{"formula": "LiSbAt₄", "sg": "C2/m", "xc": "r²SCAN+rVV10", "average QTAIM charge of Li [e]": 0.90, "average QTAIM charge of Sb [e]": 0.81, "average QTAIM charge of At [e]": -0.43}
{"formula": "Y₇Fe₂Te₂", "sg": "Imm2", "xc": "r2SCAN", "average QTAIM charge of Y [e]": 1.21, "average QTAIM charge of Fe [e]": -2.58, "average QTAIM charge of Te [e]": -1.65}
{"formula": "Ti₃Co₂Pd", "sg": "P4/mmm", "xc": "r2SCAN", "average QTAIM charge of Ti [e]": 1.31, "average QTAIM charge of Co [e]": -1.33, "average QTAIM charge of Pd [e]": -1.26}
{"formula": "Sc₂VNi₉", "sg": "P4/mmm", "xc": "r2SCAN", "average QTAIM charge of Sc [e]": 1.50, "average QTAIM charge of V [e]": 1.15, "average QTAIM charge of Ni [e]": -0.46}